When FeTeSe in Pmn21 is calculated with r²SCAN, the energy above the convex hull is 114 meV/atom, the cohesive energy per atom is 3.32 eV per atom, the Fermi-level density of states is 0.31 per eV per atom, the band value of the electronic specific heat coefficient is 2.16 mJ/(mol K²), the density ρ is 6.51 g cm⁻³ and the formation energy per atom including spin-orbit coupling is -0.158 eV per atom.

When TiNi9Sn2 in P4/mmm is calculated with r²SCAN, the energy above the convex hull is 4 meV/atom, the cohesive energy per atom is 4.66 eV per atom, the Fermi-level density of states is 0.39 per eV per atom, the band value of the electronic specific heat coefficient is 11.2 mJ/(mol K²), the density ρ is 9.27 g cm⁻³ and the formation energy per atom including spin-orbit coupling is -0.241 eV per atom.

When the cadmium lead telluride CdPbTe2 in R-3m is calculated with PET-OMAD-S (machine-learned potential), the S_298.15 is 211.00 J/(mol K).

When the praseodymium ruthenium germanide PrRuGe in P4/nmm is calculated with r²SCAN, the energy above the convex hull is 0.0 meV/atom, the Fermi-level density of states is 0.74 per eV per atom, the band value of the electronic specific heat coefficient is 5.25 mJ/(mol K²) and the density ρ is 8.08 g cm⁻³.

We ran r²SCAN on Zr5InPb3 intermetallic in P63/mcm and found that its C_v(50 K) is 90.9 J/(mol K), its C_v(100 K) is 167.4 J/(mol K), its C_v(200 K) is 207.9 J/(mol K), its C_v(298 K) is 216.9 J/(mol K), its C_v(600 K) is 222.3 J/(mol K) and its C_v(1000 K) is 224.1 J/(mol K).

When ScTiAg4Al2 intermetallic in P4/mmm is calculated with r²SCAN, the energy above the convex hull is 90 meV/atom, the cohesive energy per atom is 3.63 eV per atom, the Fermi-level density of states is 0.30 per eV per atom, the band value of the electronic specific heat coefficient is 5.68 mJ/(mol K²) and the density ρ is 7.06 g cm⁻³.

When Hf2V4AsP in C2/m (2 + 2 superlattice) is calculated with PBEsol+DMFT, the Sommerfeld coefficient γ is 12.976 mJ/(mol K²).

When the gallium chromium telluride GaCr3Te6 in P3m1 is calculated with r2SCAN+rVV10, the energy above the convex hull is 16 meV/atom, the cohesive energy per atom is 3.35 eV per atom, the Fermi-level density of states is 0.24 per eV per atom, the band value of the electronic specific heat coefficient is 5.6 mJ/(mol K²), the density ρ is 6.04 g cm⁻³ and the formation energy per atom including spin-orbit coupling is -0.418 eV per atom.

When Co3Pt12Zn intermetallic in P4/mmm is calculated with r²SCAN, the energy above the convex hull is 0.0 meV/atom, the cohesive energy per atom is 5.43 eV per atom, the Fermi-level density of states is 0.81 per eV per atom, the band value of the electronic specific heat coefficient is 30.6 mJ/(mol K²), the density ρ is 18.42 g cm⁻³ and the formation energy per atom including spin-orbit coupling is -0.177 eV per atom.

When Ti2AuAgAl2 intermetallic in P-6m2 is calculated with PBEsol+DMFT, the Sommerfeld coefficient γ is 17.424 mJ/(mol K²).

We ran r2SCAN+rVV10 on BaPdSb in P-6m2 and found that its energy above the convex hull is 0.0 meV/atom, its cohesive energy per atom is 4.18 eV per atom, its Fermi-level density of states is 0.55 per eV per atom, its band value of the electronic specific heat coefficient is 3.90 mJ/(mol K²), its density ρ is 6.82 g cm⁻³ and its formation energy per atom including spin-orbit coupling is -1.017 eV per atom.

When Rh3GaC in Pm-3m is calculated with PBEsol+DMFT, the Sommerfeld coefficient γ is 2.375 mJ/(mol K²).

We ran PBEsol+DMFT on a (100) slab of LaPdGaAl2 intermetallic (about 9 Å thick ({100} on the underlying tetragonal axes)) and found that its Sommerfeld coefficient γ is 7.780 mJ/(mol K²).

We ran r²SCAN on the uranium iridium silicide UIr2Si2 in I4/mmm and found that its energy above the convex hull is 0.0 meV/atom, its cohesive energy per atom is 6.79 eV per atom, its Fermi-level density of states is 0.38 per eV per atom, its band value of the electronic specific heat coefficient is 4.45 mJ/(mol K²), its density ρ is 13.64 g cm⁻³ and its formation energy per atom including spin-orbit coupling is -0.974 eV per atom. In experiments on UIr2Si2 (CaBe2Ge2 type, P4/nmm), the Sommerfeld coefficient is 105 mJ/(mol K²).

When EuGaSn intermetallic in P63/mmc is calculated with r²SCAN, the lattice vibrational entropy at 50 K is 22.2 J/(mol K), the lattice vibrational entropy at 100 K is 56.1 J/(mol K), the lattice vibrational entropy at 200 K is 101.7 J/(mol K), the lattice vibrational entropy at 298 K is 130.5 J/(mol K), the lattice vibrational entropy at 600 K is 182.1 J/(mol K) and the lattice vibrational entropy at 1000 K is 219.9 J/(mol K).

When Nb2Ru intermetallic in P-3m1 is calculated with r²SCAN, the energy above the convex hull is 0.0 meV/atom, the cohesive energy per atom is 6.66 eV per atom, the Fermi-level density of states is 0.42 per eV per atom, the band value of the electronic specific heat coefficient is 3.00 mJ/(mol K²) and the density ρ is 9.71 g cm⁻³.